Simulation summary

When Sr2Ge3O8 (C2/m) is calculated with HSE06, the computed energy band gap is 4.70 eV.